r2SCAN gives C6 Co1 Er1 N6 [P63/mmc] a splitting between the lowest and second-lowest conduction bands of 0.02 eV, a hole mass of 4.4 mₑ, a m*_DOS,h of 9.2 mₑ and a 300 K effective density of valence-band states NV of 7e+20 cm⁻³.

r2SCAN predicts that β-Dy2B4O9 has a splitting between the lowest and second-lowest conduction bands of 0.11 eV, a hole mass of 6.6 mₑ, a m*_DOS,h of 8.2 mₑ and a 300 K effective density of valence-band states NV of 5.9e+20 cm⁻³.